## rhombohedral BiI3 (R-3)
revPBE+D3 results
cell volume V (hexagonal axes, Z = 6): 983.5 Å³
volume per atom: 40.98 Å³

## MgCu2Ga (P4/mmm)
DFT (PBEsol) results
cell volume V: 55.33 Å³
number of atoms in the cell: 4
volume per atom: 13.83 Å³

## NiAl (P213)
r2SCAN meta-GGA results
cell volume V: 95.84 Å³
number of atoms in the cell: 8
volume per atom: 11.98 Å³

## In3BP2Sb2 (Cm)
OFR2 results
cell volume V: 406.5 Å³
number of atoms in the cell: 16

## Zn5S2Se2Te (I-4m2)
Stillinger-Weber (force field) results
cell volume V: 457.3 Å³
number of atoms in the cell: 20
volume per atom: 22.87 Å³

## ZrNb2C3 (I4/mmm)
r2SCAN meta-GGA results
cell volume V (12 atoms): 141.6 Å³
volume per atom: 11.80 Å³

## Sn2SeTe (Pmn21)
rev-vdW-DF2 results
cell volume V: 238.1 Å³
number of formula units Z: 2

## RhPd23Sb12Te12 (R3)
r2SCAN meta-GGA results
cell volume V (hexagonal axes, Z = 3): 3050 Å³

## TcIr3PtBe3 (P4mm)
r2SCAN meta-GGA results
cell volume V: 94.00 Å³
number of atoms in the cell: 8

## ordered Hg0.6Zn0.4Te (R3m)
PET-MAD-S 1.6 (machine-learned potential) results
cell volume V (hexagonal axes, 30 atoms): 979.6 Å³

## ordered CuInSe1.75S0.25 (Imm2)
r2SCAN meta-GGA results
cell volume V: 772.4 Å³
number of atoms in the cell: 32

## Sc3NiC4 (Immm)
BEEF-vdW results
cell volume V: 180.2 Å³
number of atoms in the cell: 16